Calculated properties

Crystal & Symmetry & System & Method & Remark & Result \\
\hline
BiSb3Te6 & R-3m & Sb_Bi center, Δμ at the growth limit of lowest defect ΔH_f & r²SCAN+rVV10 with HSE06 band edges & - & formation energy with Fermi level at valence band top (charge 0) -0.06 eV \\
Sr7GeN6 & Pbcn & N_Ge center, assuming phase equilibrium with the bulk decomposition products & r²SCAN with HSE06 band edges & - & formation energy with Fermi level at valence band top (charge -1) 6.45 eV; formation energy with Fermi level at valence band top (charge -2) 8.65 eV; formation energy with Fermi level at valence band top (charge -3) 11.15 eV \\
Ag2GaBO4 & I-4 & N_O center, assuming phase equilibrium with the bulk decomposition products & r²SCAN with HSE06 band edges & - & formation energy with Fermi level at valence band top (charge -1) 6.44 eV \\
BiSbTe3 & R3m & V_Bi center, Δμ at the growth limit of lowest defect ΔH_f & r²SCAN+rVV10 with HSE06 band edges & further charges may be stable & formation energy with Fermi level at valence band top (charge +1) 0.98 eV; formation energy with Fermi level at valence band top (charge -3) 1.22 eV \\
SrP3 & C2/m & Ge_P center, 4i, frac. coords. 0.42 0 0.13, growth conditions minimizing the defect's E_form & r²SCAN with HSE06 band edges & - & formation energy with Fermi level at valence band top (charge 0) 0.90 eV; formation energy with Fermi level at valence band top (charge -1) 0.93 eV \\
LaS2 & Pnma & P on S's site, site 4c at 0.39 0.25 0.14, in the growth that favours it most & r²SCAN with HSE06 band edges & further charges may be stable & formation energy with Fermi level at valence band top (charge +2) 1.83 eV; formation energy with Fermi level at valence band top (charge +1) 1.42 eV; formation energy with Fermi level at valence band top (charge -1) 2.00 eV \\
monazite-type strontium selenate & - & Y_Sr center, assuming phase equilibrium with the bulk decomposition products & r²SCAN with HSE06 band edges & - & formation energy with Fermi level at valence band top (charge +1) -2.38 eV; formation energy with Fermi level at valence band top (charge 0) 2.09 eV; formation energy with Fermi level at valence band top (charge -1) 6.24 eV \\
LaZn3As3 & Pnma & Pr_La center, Δμ at the growth limit of lowest defect ΔH_f & r²SCAN with HSE06 band edges & - & formation energy with Fermi level at valence band top (charge 0) 0.11 eV \\